{"compound": "KTlS", "space_group": "P21/m", "method": "r2SCAN+rVV10", "shortest Tl–S bond length [Å]": 2.78, "shortest K–S bond length [Å]": 3.13}
{"compound": "Ga2IrZr2", "space_group": "#128", "method": "r2SCAN meta-GGA", "shortest Ga–Ga bond length [Å]": 2.50, "shortest Ir–Ga bond length [Å]": 2.61, "shortest Zr–Ga bond length [Å]": 2.70}
{"compound": "MnAuZn2", "space_group": "F-43m", "method": "r2SCAN meta-GGA", "shortest Au–Zn bond length [Å]": 2.69, "shortest Mn–Au bond length [Å]": 2.69, "shortest Mn–Zn bond length [Å]": 2.69}
{"compound": "Cu5Zn7Ga", "space_group": "Imm2", "method": "r2SCAN meta-GGA", "shortest Cu–Zn bond length [Å]": 2.40, "shortest Cu–Ga bond length [Å]": 2.47, "shortest Zn–Zn bond length [Å]": 2.62}
{"compound": "C14 Os2La", "method": "r2SCAN meta-GGA", "shortest Os–Os bond length [Å]": 2.63, "shortest La–Os bond length [Å]": 3.14}
{"compound": "CuAsO2", "space_group": "C2", "method": "r2SCAN meta-GGA", "shortest As–O bond length [Å]": 1.71, "shortest Cu–O bond length [Å]": 2.01}
{"compound": "C13H14CuN2O6", "space_group": "P-1", "method": "r2SCAN+rVV10", "shortest Cu–O bond length [Å]": 1.89}
{"compound": "CdNiRhF6", "space_group": "P-31c", "method": "r2SCAN+U", "shortest Ni–F bond length [Å]": 2.01, "shortest Rh–F bond length [Å]": 2.14, "shortest Cd–F bond length [Å]": 2.25}
{"compound": "Ir9FeV2", "space_group": "#123", "method": "r2SCAN meta-GGA", "shortest V–Ir bond length [Å]": 2.64, "shortest Ir–Ir bond length [Å]": 2.68, "shortest Fe–Ir bond length [Å]": 2.69}
{"compound": "HoGa3", "space_group": "P63/mmc", "method": "r2SCAN meta-GGA", "shortest Ga–Ga bond length [Å]": 2.68, "shortest Ho–Ga bond length [Å]": 2.92}
{"compound": "Pd5Mg3", "space_group": "#55", "method": "r2SCAN meta-GGA", "shortest Mg–Pd bond length [Å]": 2.62}
{"compound": "Ce4NaN5", "space_group": "#12", "method": "r2SCAN meta-GGA", "shortest Ce–N bond length [Å]": 2.36, "shortest Na–N bond length [Å]": 2.59}
{"compound": "FrMnVF6", "space_group": "Imma", "method": "r2SCAN+U", "shortest V–F bond length [Å]": 1.92, "shortest Mn–F bond length [Å]": 2.07, "shortest Fr–F bond length [Å]": 3.16}
{"compound": "Sr3BiO6", "space_group": "R-3", "method": "r2SCAN meta-GGA", "shortest Bi–O bond length [Å]": 2.10, "shortest Sr–O bond length [Å]": 2.45}
{"compound": "Ba4GaON3", "space_group": "Pbca", "method": "r2SCAN meta-GGA", "shortest Ga–N bond length [Å]": 1.88, "shortest Ba–O bond length [Å]": 2.56, "shortest Ba–N bond length [Å]": 2.59}
{"compound": "Th6Si2PTe3", "space_group": "#12", "method": "r2SCAN+rVV10", "shortest Th–P bond length [Å]": 2.88, "shortest Th–Si bond length [Å]": 2.91, "shortest Th–Te bond length [Å]": 3.26}
{"compound": "Rb6Si10O23", "space_group": "#38", "method": "r2SCAN meta-GGA", "shortest Si–O bond length [Å]": 1.57, "shortest Rb–O bond length [Å]": 2.99}
{"compound": "In3Zr2Sc4N3", "space_group": "#15", "method": "r2SCAN meta-GGA", "shortest Sc–N bond length [Å]": 2.23, "shortest Zr–N bond length [Å]": 2.24, "shortest Zr–In bond length [Å]": 3.14}
{"compound": "AuKF5", "space_group": "#2", "method": "r2SCAN meta-GGA", "shortest Au–F bond length [Å]": 1.91, "shortest K–F bond length [Å]": 2.64}
{"compound": "Zr3HfN", "space_group": "#8", "method": "r2SCAN meta-GGA", "shortest Hf–N bond length [Å]": 2.18, "shortest Zr–N bond length [Å]": 2.22, "shortest Hf–Hf bond length [Å]": 3.23}
{"compound": "PbPt2Ac", "space_group": "#51", "method": "r2SCAN meta-GGA", "shortest Pt–Pb bond length [Å]": 2.73, "shortest Pt–Pt bond length [Å]": 2.88, "shortest Ac–Pt bond length [Å]": 3.04}
{"compound": "GdK3Br3Cl3", "space_group": "#146", "method": "r2SCAN+rVV10", "shortest Gd–Cl bond length [Å]": 2.67, "shortest Gd–Br bond length [Å]": 2.82, "shortest K–Cl bond length [Å]": 3.04}
{"compound": "Cd2HgMgSe4", "space_group": "#121", "method": "r2SCAN+rVV10", "shortest Mg–Se bond length [Å]": 2.56, "shortest Cd–Se bond length [Å]": 2.64, "shortest Hg–Se bond length [Å]": 2.67}
{"compound": "Pd5AgGe2", "space_group": "Immm", "method": "r2SCAN meta-GGA", "shortest Pd–Ge bond length [Å]": 2.45, "shortest Pd–Ag bond length [Å]": 2.86}